Calculated properties

[GAM] Sr3PbTe4 (No. 47) (remark: doubtful): hole effective mass mh* harmonically averaged over directions = 0.233 m₀
[GGA-PBEsol] K2LaReN4 (I-4): hole effective mass mh* harmonically averaged over directions = 2.528 m₀
[r²SCAN] SnHfO3 (No. 11): hole effective mass mh* harmonically averaged over directions = 1.081 m₀, polycrystalline shear modulus in the Voigt-Reuss-Hill approximation = 58.88 GPa, polycrystalline Young's modulus (Hill) = 146.1 GPa, Poisson's ratio (Voigt–Reuss–Hill average) = 0.241, longitudinal sound speed in the polycrystalline material = 4.639 km/s
[GGA-PBEsol] Y3Se2SF3 (R32): hole effective mass mh* harmonically averaged over directions = 0.491 m₀, polycrystalline shear modulus in the Voigt-Reuss-Hill approximation = 49.78 GPa, polycrystalline Young's modulus (Hill) = 128.7 GPa, highest Gamma-point phonon wavenumber of the calculated cell = 365.8 cm-1, excess enthalpy over a mechanical mixture of P-6m2 YSeF and P-6m2 YSF = 6.709 meV per atom, Poisson's ratio (Voigt–Reuss–Hill average) = 0.292
[DFT-LDA] GaAl2P2As (I-4m2): hole effective mass mh* harmonically averaged over directions = 0.253 m₀
[mBJ] BeOsSi (No. 107) (remark: doubtful): hole effective mass mh* harmonically averaged over directions = 0.189 m₀
[AM05+U+SOC] GdGa3O6 (No. 146) (remark: doubtful): hole effective mass mh* harmonically averaged over directions = 2.220 m₀
[DFT-LDA] HfPbGe2O8 (No. 65): hole effective mass mh* harmonically averaged over directions = 1.530 m₀
[BEEF-vdW] Li2GeI4 (I4/mmm): hole effective mass mh* harmonically averaged over directions = 0.944 m₀
[DFT-LDA] Li2HPS4 (No. 1): hole effective mass mh* harmonically averaged over directions = 1.490 m₀
[optB88-vdW] C5BCl2MnO5 (No. 43), under 2 GPa (remark: doubtful): hole effective mass mh* harmonically averaged over directions = 6.223 m₀
[DFT-LDA] SiIBr2 (No. 12): hole effective mass mh* harmonically averaged over directions = 1.859 m₀
[DFT-LDA] Sr2PBr (I41/amd): hole effective mass mh* harmonically averaged over directions = 0.515 m₀, polycrystalline shear modulus in the Voigt-Reuss-Hill approximation = 24.89 GPa, polycrystalline Young's modulus (Hill) = 61.60 GPa, elastic stiffness coefficient c11 = 109.4 GPa, elastic stiffness coefficient c12 = 14.17 GPa, elastic stiffness coefficient c13 = 13.95 GPa
[mTASK] Sc3YAlN5 (No. 107): hole effective mass mh* harmonically averaged over directions = 0.363 m₀
[DFT-LDA] ScGaAlN3 (No. 156): hole effective mass mh* harmonically averaged over directions = 0.662 m₀
[r²SCAN] TlZnInCl6 (No. 149): hole effective mass mh* harmonically averaged over directions = 0.777 m₀
[r²SCAN] Rb2AgCoCl6 (No. 164) (remark: doubtful): hole effective mass mh* harmonically averaged over directions = 3.370 m₀
[GGA-PBEsol] Ba2Y2O5 (No. 12) (remark: doubtful: two programs disagree under PBEsol): hole effective mass mh* harmonically averaged over directions = 1.320 m₀
[vdW-DF2] Zn5SeTe4 (No. 119): hole effective mass mh* harmonically averaged over directions = 0.133 m₀
[r2SCAN-L] BeAuVO4 (No. 82) (remark: doubtful): hole effective mass mh* harmonically averaged over directions = 2.326 m₀
[r²SCAN] NaLiCa2Cl6 (No. 146), superlattice period 2 + 2: hole effective mass mh* harmonically averaged over directions = 1.507 m₀
[mBJ] Cd2SnS3 (No. 164): hole effective mass mh* harmonically averaged over directions = 0.627 m₀
[HSE] BaLaF5 (No. 15) (remark: doubtful): hole effective mass mh* harmonically averaged over directions = 2.352 m₀
[r2SCAN+D4+SOC] Fr2NaAlF6 (No. 225) (remark: doubtful): hole effective mass mh* harmonically averaged over directions = 1.960 m₀